{"formula": "Nb2MoTe6", "sg": "C2/m", "xc": "r2SCAN+rVV10", "permittivity at 633 nm (ε1)": 14, "permittivity at 633 nm (ε2)": 12}
{"formula": "Y2NiSn", "sg": "P2_1/m", "xc": "DFT (r2SCAN)", "permittivity at 633 nm (ε1)": -0.94, "permittivity at 633 nm (ε2)": 19}
{"formula": "Y3Nb2Al9", "sg": "Immm", "xc": "DFT (r2SCAN)", "permittivity at 633 nm (ε1)": 3.8, "permittivity at 633 nm (ε2)": 21}
{"formula": "CaRhGa4", "sg": "Cmcm", "xc": "DFT (r2SCAN)", "permittivity at 633 nm (ε1)": -10, "permittivity at 633 nm (ε2)": 22}
{"formula": "Mg2Pd5GeSi2", "sg": "P4/mbm", "xc": "DFT (r2SCAN)", "permittivity at 633 nm (ε1)": -8.5, "permittivity at 633 nm (ε2)": 13}
{"formula": "Y8PTe4S3", "sg": "R-3m", "xc": "r2SCAN+rVV10", "permittivity at 633 nm (ε1)": 3.7, "permittivity at 633 nm (ε2)": 14}
{"formula": "SrCaCuGe2Si", "sg": "Fmmm", "xc": "DFT (r2SCAN)", "permittivity at 633 nm (ε1)": 15, "permittivity at 633 nm (ε2)": 17}
{"formula": "NpCr2Si2C", "sg": "P4/mmm", "xc": "DFT (r2SCAN)", "permittivity at 633 nm (ε1)": 7.6, "permittivity at 633 nm (ε2)": 18}
{"formula": "MgHf5Pd6", "sg": "Immm", "xc": "DFT (r2SCAN)", "permittivity at 633 nm (ε1)": -4.5, "permittivity at 633 nm (ε2)": 8.9}
{"formula": "Zr2Cu2Zn", "sg": "P4/mbm", "xc": "DFT (r2SCAN)", "permittivity at 633 nm (ε1)": 0.71, "permittivity at 633 nm (ε2)": 22}
{"formula": "Y4Au5In", "sg": "P4/mmm", "xc": "DFT (r2SCAN)", "permittivity at 633 nm (ε1)": -6.1, "permittivity at 633 nm (ε2)": 12}
{"formula": "Au5Zn4", "sg": "Immm", "xc": "DFT (r2SCAN)", "permittivity at 633 nm (ε1)": -18, "permittivity at 633 nm (ε2)": 9.7}